First-principles data

According to r²SCAN, RaPbF6 (space group R-3) has an energy above hull of 0.0 meV/atom, a cohesive energy of 4.14 eV/atom, a density of 7.14 g/cm³ and a formation energy with spin-orbit coupling of -2.908 eV/atom.
At the r²SCAN level, FeRhPdZn (space group F-43m) shows a log moment slope with log volume of 0.26 and a hydrostatic bulk modulus of 190 GPa.
According to r²SCAN with HSE06 band edges, a Mg substitutional on Ga (Mg_Ga) in NaLaGa4S8 (space group Fddd) (site 32h at 0.09 0.3 0.25) has a transition level above valence band (0/-1) of 0.66 eV and a transition level below conduction band (0/-1) of 2.57 eV.
According to PBEsol+DMFT, a Cd substitutional on Zn (Cd_Zn) (site 1 of 4) in ZrTi3Zn8 (space group P3m1) (1 in 24) has a largest lasting moment of a d shell in the paramagnet of 0.988 μB and a largest instantaneous moment of a d shell of 1.929 μB.
At the r²SCAN level, Y2Ni6SiB (space group R-3m) shows a shear modulus of 50.3 GPa, a Young's modulus of 136 GPa, a Poisson ratio of 0.35, a density of 6.85 g/cm³, a hydrostatic bulk modulus of 151 GPa and a universal anisotropy index of 1.2.
At the GGA-PBEsol level, a neutral Y vacancy in BaYCu2Ge2 (space group P-3m1) (24-atom cell, from the pure elements) shows a defect formation energy of 3.8 eV.
At the r²SCAN level, Zr2NiPdCu2Al2 (space group P-4m2) shows an absorption of a small sphere in water (400 to 700 nm) of 14 μm²/μm³ and an absorption of a small sphere in water (700 to 1350 nm) of 5.8 μm²/μm³.
At the r²SCAN level, Ru5Al4Ge (space group P4/mmm) shows a reflectance (450 nm) of 39 %, a reflectance (550 nm) of 26 %, a reflectance (633 nm) of 29 % and a reflectance (650 nm) of 35 %.
According to r²SCAN+rVV10, Y6GaBi2 (space group P-62m) has a states at the Fermi level of 0.72 per eV per atom.
According to r²SCAN, Mn2CoInC (space group P4/mmm) has a reflectance (450 nm) of 41 %, a reflectance (550 nm) of 38 %, a reflectance (633 nm) of 44 % and a reflectance (650 nm) of 46 %.
At the r²SCAN+rVV10 level, bcc W(110) deposited on AlGaN2(010) [wurtzite (10-10)], fit 2 (remark: this method failed a lab check: work of separation) shows a work of separation of 3.29 J/m².
At the r²SCAN+rVV10 level, monolayer SnO on NbSe2 shows a unrelaxed work of separation of 0.264 J/m², a spacing of 3.44 Å, a work function of the contact of 5.79 eV and a change of vacuum level on adding the sheet of -0.602 eV.
At the r²SCAN+U level, Cu3SnBr2F6 (space group C2/m) shows a mean Bader basin volume (Cu) of 15.5 Å³, a mean Bader basin volume (Sn) of 9.4 Å³, a mean Bader basin volume (Br) of 36.0 Å³ and a mean Bader basin volume (F) of 15.8 Å³.
According to r²SCAN, the (100) surface of Ti3O5 (space group C2/m) (ending in 2 O over 2 Ti) has a moment within spheres of topmost atoms (Ti) of 0.01 μB.
According to HISS, the (001) surface of Cs2MnSnTe4 (space group Fddd) (12.7 Å film) has a theoretical band gap of 1.9 eV.
At the r²SCAN+D4 level, Tl3GaO4Cl4 (space group Fmm2) shows a mean electron mass of 0.28 m_e.
At the r²SCAN level, Th3C2Cl (space group P63/mmc) shows a net moment of 0.0 μB/atom.
According to r²SCAN with HSE06 band edges, a Co substitutional on Al (Co_Al) in Al2Ge2O7 (space group C2/c) (in the growth that favours it most) (remark: further charges may be stable) has a formation energy with Fermi level at valence band top (charge -1) of 4.38 eV.
At the r²SCAN+U+rVV10 level, NaFe2Cl8 (space group C2/m) shows a volume of 28 Å³/atom.
According to r²SCAN+U, Na2CaVO(PO4)2 (space group Pnma) has a vibrational free energy (50 K) of 83 meV/atom, a vibrational free energy (100 K) of 82 meV/atom, a vibrational free energy (200 K) of 74 meV/atom, a vibrational free energy (298 K) of 60 meV/atom, a vibrational free energy (600 K) of -18 meV/atom and a vibrational free energy (1000 K) of -174 meV/atom.
According to HSE, LiGdP4O12 (space group C2/c) has an electronic permittivity of 2.56, a refractive index of 1.60, a birefringence of 0.016, a reflectance below the gap of 0.053 and an electronic polarisability of 18.3 Å³ per formula unit.
According to r²SCAN, CaAu2 (space group P63/mmc) has a theoretical band gap of 0.0 eV.
According to r²SCAN+rVV10, Ba2InPaS6 (space group P21/c) has a nearest neighbours (In–S) of 2.60 Å, a nearest neighbours (Pa–S) of 2.61 Å and a nearest neighbours (Ba–S) of 3.16 Å.
According to Boltzmann equation in the hybrid HSE06, Sc7Au2Te2 (space group Imm2) (remark: without scattering by electrons; metallic, and in good metals electrons carry most of the heat; the lattice part leaves out scattering by electrons, so may be too high) has a ratio of the best direction's lattice thermal conductivity to the worst's at 300 K by the Boltzmann equation in HSE06 of 1.20, a lattice thermal conductivity in its worst direction at 300 K by the Boltzmann equation in HSE06 of 1.69 W/(m K) and a mean lattice thermal conductivity at 300 K by the Boltzmann equation in HSE06 of 1.89 W/(m K).